According to DFT (r2SCAN), CeMg in P4/mmm has an ωp of 2.86 eV, a root-mean-square Fermi velocity of 3.08 ×10⁵ m/s, a product of electrical resistivity ρ and carrier mean free path λ of 20.1 ×10⁻¹⁶ Ω m², a ħω_p,min of 2.76 eV, a plasma frequency along the direction where it is highest of 3.05 eV and a resistivity × MFP along the best axis of 19.9 ×10⁻¹⁶ Ω m².
At the HSE06 + SOC level, electrons as charge carriers in AuOF in R-3 shows a thermoelectric power at 300 K and a carrier density of 1e+18 cm⁻³ of -630 uV/K, a thermoelectric power at 300 K and a carrier density of 1e+19 cm⁻³ of -432 uV/K, a thermoelectric power at 300 K and a carrier density of 1e+20 cm⁻³ of -239 uV/K and a thermoelectric power at 300 K and a carrier density of 1e+21 cm⁻³ of -72 uV/K.
According to DFT (r2SCAN), Ba4BiInO8 in Cmmm has an electric field gradient Vzz at Bi of -4.96 ×10²¹ V/m², an EFG asymmetry parameter η at the Bi site of 0.27, an absolute value of the nuclear quadrupole coupling constant of bismuth of 50.6 MHz, a highest Bi NQR frequency of 8.38 MHz, an electric field gradient Vzz at In of -13.5 ×10²¹ V/m² and an EFG asymmetry parameter η at the In site of 0.03.
At the DFT (r2SCAN) level, BaMnPF in P4/nmm (at 600 K) shows an upper cut-off frequency enclosing 50% of the integrated spectral thermal conductivity κ(ω) for 100 nm grains of 68 1/cm and an upper cut-off frequency enclosing 90% of the integrated spectral thermal conductivity κ(ω) for 100 nm grains of 172 1/cm.
According to Boltzmann equation in PET-MAD, on a structure that the potential relaxed and DFT didn't, GaAl4P5 in Cm (temperature: 300, grain: 20) has an orientationally averaged lattice thermal conductivity κ_lat with grain-boundary scattering (d = 20 nm, T = 300 K, ML potential, BTE) of 6.12 W/m·K.
At the r²SCAN with HSE06 band edges level, InP(110) covered by Ga (remark: this method failed a lab check: a barrier's change between two contacts on one III–V crystal; this method failed a lab check: a barrier's change between two nitrides or other such compounds on Si or Ge) shows a Schottky barrier height for electrons of 0.48 eV and a Schottky barrier height for holes of 0.86 eV. In the lab, Ga on InP shows a Schottky barrier for electrons of 0.6 eV (single crystal, (110) face, n-type, clean UHV-cleaved surface, I-V).
According to HSE06 + SOC, electrons as charge carriers in ZnIn2Te4 (zinc indium telluride) in P-42m has a thermoelectric power at 600 K and a carrier density of 1e+18 cm⁻³ of -498 uV/K, a thermoelectric power at 600 K and a carrier density of 1e+19 cm⁻³ of -305 uV/K and a thermoelectric power at 600 K and a carrier density of 1e+20 cm⁻³ of -136 uV/K.
At the r²SCAN + SOC level, CsMg(NH)(NH2) in Pnma shows a r²SCAN bandgap including SOC of 2.35 eV.
At the DFT (r2SCAN) level, AgZn4Al7 in P-3m1 shows an average Bader charge of Ag of -0.65 e, an average Bader charge of Zn of -0.46 e and an average Bader charge of Al of 0.36 e.
At the hybrid DFT (HSE06) level, the Ca_Mg defect in MgVO3 in Cmcm (1-in-6 replacement) shows a computed widest gap in the density of states around EF of 3.874 eV, a computed E_gap (HOMO-LUMO) of 3.874 eV, a total spin moment per cell of 6 μB and a largest local magnetic moment (spin contribution) of 0.796 μB.
At the DFT (r2SCAN) level, CsK3H4 in I4/mmm (+2.4% biaxial strain in the (001) plane) shows a computed direct gap Eg,dir of 3.015 eV.
At the r²SCAN+U+rVV10 level, RbLiFe2Cl8 in C2/m shows a distance between the nearest iron and chlorine atoms of 2.19 Å, a distance between the nearest lithium and chlorine atoms of 2.49 Å and a distance between the nearest rubidium and chlorine atoms of 3.28 Å.
According to hybrid DFT (HSE06), the Ga_Al-Ga_Al associate in θ-alumina (remark: shallow levels aren't counted) has a maximum stable defect charge q of 0 e.
According to DFT (r2SCAN), HfIrCuSn in F-43m has a formation energy of -0.49 eV per atom.
According to DFT (r2SCAN), SrMg4Ga4 in P42/nmc has an interband contribution to ε2 at 3 eV of 14 and an interband contribution to ε2 at 5 eV of 3.2.
At the r²SCAN+rVV10 level, C8H9F8N4NiP in C2/c shows a G of 13.1 GPa, an E-modulus of 34.9 GPa, a lateral contraction ratio ν of 0.33, a ρ of 2.34 g/cm^3, a bulk modulus of elasticity of 28.6 GPa and a universal elastic anisotropy (AU) of 4.0.